Calculated properties

La₂IrSn₄ in Amm2 was studied in DFT (r2SCAN), where its 5d-projected local density of states at the Fermi level per eV per lanthanum atom equals 0.54, its 4f-projected local density of states at the Fermi level per eV per lanthanum atom equals 0.10, its 5d-projected local density of states at the Fermi level per eV per iridium atom equals 0.58, its 5s-projected local density of states at the Fermi level per eV per tin atom equals 0.047 and its 5p-projected local density of states at the Fermi level per eV per tin atom equals 0.34.
Mg8IrAg2 in C2/m was studied in DFT (r2SCAN), where its reflection dip wavelength λ_dip equals 620 nm and its reflectance at the dip equals 62 %.
InBNP in Pmc2₁ was studied in DFT (PBEsol), where its N(E) within ~0.2 eV of EF equals 0.098 states/eV per atom.
Within r²SCAN+rVV10, NaCaHgSb in F-43m is found to have a compression modulus of 36 GPa.
Within DFT (r2SCAN), ScGa₃N₄ in Cm (at 300 K) is found to have a cubic anharmonic force as a percentage of the harmonic force at classical thermal displacements of 15, a 4ph percentage of the scattering rate of heat-carrying modes of 3 and a 100 × κC/(κP + κC) of 0.00.
Ca₅VN₅ in Pbcm was studied in DFT (r2SCAN), where its phonon free energy at 50 K equals 62 meV per atom, its phonon free energy at 100 K equals 60 meV per atom, its phonon free energy at 200 K equals 52 meV per atom, its phonon free energy at 298 K equals 35 meV per atom, its phonon free energy at 600 K equals -53 meV per atom and its phonon free energy at 1000 K equals -227 meV per atom.
Y₆AsP₂Te₃ in C2/m was studied in r²SCAN+rVV10, where its Vzz at the As nucleus equals 0.61 ×10²¹ V/m², its quadrupole asymmetry parameter for arsenic equals 0.18, its modulus of the arsenic nuclear quadrupole coupling e²Qq/h equals 4.60 MHz, its highest As NQR frequency equals 2.31 MHz, its Vzz at the P nucleus equals 0.29 ×10²¹ V/m² and its quadrupole asymmetry parameter for phosphorus equals 0.04.
Within DFT (r2SCAN), the (11-1) surface plane of InCrO₄F in C2/m (outermost layer O (out of CrO), subsurface Cr (out of CrO) and 2 O) is found to have a vertical relaxation of surface oxygen (negative towards the centre of the slab) of -0.23 Å.